DFT results

| crystal | symmetry | theory | result |
|---|---|---|---|
| CsTcCl₆ | R3̄, #148 | r²SCAN+rVV10 | energy difference ΔE = E(AFM) − E(FM) with both states in the same structure 36.2 meV per magnetic atom; shift in FM stabilisation energy relative to antiparallel order for each 1% of volume expansion -0.44 meV per magnetic atom; volume expansion with ferromagnetically aligned spins relative to antiferromagnetically aligned spins -0.18 %; moment magnitude with parallel spin alignment relative to that with antiparallel alignment 1.01 |
| alpha-chromium sesquioxide | - | r²SCAN+U | energy difference ΔE = E(AFM) − E(FM) with both states in the same structure -58.4 meV per magnetic atom; shift in FM stabilisation energy relative to antiparallel order for each 1% of volume expansion 4.11 meV per magnetic atom; volume expansion with ferromagnetically aligned spins relative to antiferromagnetically aligned spins 1.09 %; moment magnitude with parallel spin alignment relative to that with antiparallel alignment 1.03; percentage loss of antiferromagnetic stabilisation energy (vs FM) under 1% tensile volumetric strain 7.0 %; E(FM) − E(AFM) with both orders on one fixed structure 58 meV per magnetic atom |
| VO₂ (vanadium(IV) oxide) | Pca2₁, #29 | r²SCAN+U | energy difference ΔE = E(AFM) − E(FM) with both states in the same structure 20.9 meV per magnetic atom; shift in FM stabilisation energy relative to antiparallel order for each 1% of volume expansion -0.38 meV per magnetic atom; volume expansion with ferromagnetically aligned spins relative to antiferromagnetically aligned spins -0.09 %; moment magnitude with parallel spin alignment relative to that with antiparallel alignment 1.06 |
| Li₂NiO₂ | P3̄m1, #164 | DFT (r2SCAN) | energy difference ΔE = E(AFM) − E(FM) with both states in the same structure -1.3 meV per magnetic atom; shift in FM stabilisation energy relative to antiparallel order for each 1% of volume expansion 0.04 meV per magnetic atom; moment magnitude with parallel spin alignment relative to that with antiparallel alignment 1.00; volume expansion with ferromagnetically aligned spins relative to antiferromagnetically aligned spins 0.01 % |
| MoF₃ (molybdenum(III) fluoride) | R3̄c, #167 | r²SCAN+U | energy difference ΔE = E(AFM) − E(FM) with both states in the same structure -14.1 meV per magnetic atom; shift in FM stabilisation energy relative to antiparallel order for each 1% of volume expansion -1.32 meV per magnetic atom; volume expansion with ferromagnetically aligned spins relative to antiferromagnetically aligned spins -1.60 %; moment magnitude with parallel spin alignment relative to that with antiparallel alignment 1.02; percentage loss of antiferromagnetic stabilisation energy (vs FM) under 1% tensile volumetric strain -9.4 %; E(FM) − E(AFM) with both orders on one fixed structure 14 meV per magnetic atom |
| VWCl₆ | R3̄, #148 | r²SCAN+U | energy difference ΔE = E(AFM) − E(FM) with both states in the same structure 11.3 meV per magnetic atom; shift in FM stabilisation energy relative to antiparallel order for each 1% of volume expansion -0.24 meV per magnetic atom; volume expansion with ferromagnetically aligned spins relative to antiferromagnetically aligned spins -0.13 %; moment magnitude with parallel spin alignment relative to that with antiparallel alignment 1.01 |